Simulation summary

Al0.6875Ga0.3125As0.75P0.25/GaAs on GaAs(001) by HSE06 + spin-orbit coupling => conduction band step from Al₀.₆₈₇₅Ga₀.₃₁₂₅As₀.₇₅P₀.₂₅ to GaAs -0.133 eV, valence band step from GaAs to Al₀.₆₈₇₅Ga₀.₃₁₂₅As₀.₇₅P₀.₂₅ -0.476 eV, calculated band gap of Al₀.₆₈₇₅Ga₀.₃₁₂₅As₀.₇₅P₀.₂₅ 1.913 eV, calculated band gap of GaAs 1.304 eV